DFT results

Calculations on HgHF<sub>3</sub> (P2<sub>1</sub>/c, monoclinic) with r2SCAN shifted to the HSE06 gap yield a refractive index extrapolated to infinite wavelength of 1.62, an ion-clamped dielectric constant of 2.64, an index of refraction at 589 nm of 1.65, a birefringence in the long-wavelength limit of 0.125, a Δn(589 nm) of 0.135 and an Abbe number V<sub>d</sub> of 37. With r2SCAN+U shifted to the HSE06 gap, we obtain for TiPaCrO<sub>6</sub> (P-31c, trigonal) a refractive index extrapolated to infinite wavelength of 2.29, an ion-clamped dielectric constant of 5.23, an index of refraction at 589 nm of 2.37, a birefringence in the long-wavelength limit of 0.203, a Δn(589 nm) of 0.219 and an Abbe number V<sub>d</sub> of 20.